Calculated properties

crystal & space group & system & functional & remark & mean Fermi velocity [10⁵ m/s] \\
\hline
SrYAg$_{2}$ & P4/mmm & on the lattice of SrCaAg2 & HSEsol & - & 5.317 \\
Cu$_{2}$GaSi & P4/mmm & on the lattice of Ni2GaSi & PBEsol & doubtful & 8.625 \\